DFT results

| Crystal | Space group | Case | Method | Remark | Result | measured |
|---|---|---|---|---|---|---|
| BaCaMgSb2 | Cmc21 | 300 K | r²SCAN+rVV10 | - | frequency below which heat is carried (50%) 42 cm-1; frequency below which heat is carried (90%) 94 cm-1 | - |
| C16H20FeN14S2 | P-1 | hole carriers | r²SCAN + SOC | The holes are so heavy that they may hop rather than move in bands, which the calculation assumes | Seebeck coefficient at 300 K (doping 1e+18 per cm³) 743 μV/K; Seebeck coefficient at 300 K (doping 1e+19 per cm³) 544 μV/K; Seebeck coefficient at 300 K (doping 1e+20 per cm³) 345 μV/K; Seebeck coefficient at 300 K (doping 1e+21 per cm³) 140 μV/K | - |
| Nb2CrB2 | P4/mbm | - | r2SCAN | - | formation energy -0.66 eV/atom | - |
| m-zirconium dioxide | - | Ge-N pair (GeZr–NO) | HSE06 | - | transition level above valence band (-1/-3) 4.21 eV; transition level below conduction band (-1/-3) 1.00 eV | - |
| TlAg2GaSe4 (102) | I-4 | - | r²SCAN+rVV10 | - | surface energy 0.46 J/m2 | - |
| CaLa3Bi2 | P-4m2 | - | r²SCAN+rVV10 | - | nearest neighbours (Ca–La) 3.34 Å; nearest neighbours (La–Bi) 3.38 Å | - |
| ThCuSi | P-6m2 | - | r2SCAN | - | resistivity times mean free path along worst axis 15.8 ×10⁻¹⁶ Ω m²; spin polarisation of current 8 % | - |
| Co5Ga | Cmmm | - | r2SCAN | - | log moment slope with log volume 0.53; hydrostatic bulk modulus 181 GPa | - |
| Ca3Rh6Si5 | Pmmn | - | r2SCAN | - | electrons per atom (filled shells, Rh 4d) 8.5; band centre from the Fermi level (filled shells, Rh 4d) -3.04 eV; electrons per atom (filled shells, Si 3p) 2.9; band centre from the Fermi level (filled shells, Si 3p) -3.55 eV | - |
| Ni2Pt6Ge | C2/m | - | r2SCAN | - | states at the Fermi level 0.73 per eV per atom | - |
| NaAgN2O4 (010) | Fdd2 | 8.3 Å thin film | PBEsol | - | surface energy 0.19 J/m2 | - |
| O-La-Si glass (18.2 at.% La and 18.2 at.% Si, balance O) | - | Zn incorporated on the La site (ZnLa) | HSE06 | this method failed its lab check; a learned potential made the glass; the carrier often lies away from the defect | standard deviation over sites of the transition level above valence band (0/-1) 0.21 eV | - |
| monolayer arsenene on Zn(10-10) | - | - | r²SCAN+rVV10 | - | change of vacuum level on adding the sheet -0.0409 eV | - |
| Ba2SiSb2As2 | Fdd2 | temperature: 300, bands: hse06, carriers: electrons, doping: 19 | AMSET without the carriers' screening of phonons (r²SCAN's bands fitted to HSE06's, with spin-orbit coupling) | - | mobility of electrons at 300 K by AMSET 34 cm²/(V s); mobility of electrons at 300 K by AMSET along the second-best axis 45 cm²/(V s); share of polar phonons in the pure crystal's scattering of electrons at 300 K 98 %; rate at which polar phonons scatter electrons in the pure crystal at 300 K 91.5 per ps; mobility with 10¹⁹ electrons per cm³ at 300 K by AMSET 31 cm²/(V s); conductivity with 10¹⁹ electrons per cm³ at 300 K by AMSET 49 S/cm | - |
| alpha-boron trioxide | - | - | r2SCAN | - | largest shear thickness coupling k2 1.5 %; largest clamped film e31f 0.27 C/m²; largest harvesting figure 1.7 GPa | - |
| Ag2Cu2Zn | R-3m | - | PET-OMat-S (machine-learned potential) | - | lowest optical phonon at the zone centre (negative if imaginary) 39.61 cm⁻¹ | - |
| stoiberite (Cu5V2O10) | - | - | HSE06 | - | electronic permittivity 4.55; refractive index 2.13; birefringence 0.144; reflectance below the gap 0.131; electronic polarisability 25.8 Å³ per formula unit | - |
| C20H12N4NiS8 | P-1 | under 4 GPa pressure | rVV10 | - | longest distance from C to its first shell of neighbours 1.499 Å; change in volume -14.79 % | - |
| Ba3SnAs4 | Pnma | - | r²SCAN+rVV10 | - | energy above hull 28 meV/atom; cohesive energy 3.88 eV/atom; density 5.43 g/cm³; formation energy with spin-orbit coupling -1.077 eV/atom | - |
| TiSb2 contact on AlN(0001) | - | - | r²SCAN with HSE06 band edges | this method failed its lab check | electron barrier 2.11 eV; hole barrier 3.50 eV | - |
| Pd3Al | Fm-3m | - | BLYP | doubtful: it includes the strain energy of another functional's geometry | formation energy -0.55 eV/atom | - |
| CrVS3 | R-3 | - | r2SCAN | - | nearest neighbours (Cr–S) 2.38 Å; nearest neighbours (V–S) 2.42 Å | - |
| P4O6 | P21/m | - | r²SCAN+rVV10 | - | density 2.24 g/cm³; energy above competing phases 209 meV/atom; cohesive energy 4.74 eV/atom | density = 2.135 g/cm³ (monoclinic), cohesive energy = 4393.7 kJ/mol (enthalpy of atomisation at 298 K) |
| calcium selenate | Cmce | neutral O vacancy (VO), Wyckoff position 8f (0, 0.04, 0.79), in the O-rich limit | r2SCAN | - | formation energy 1.34 eV | - |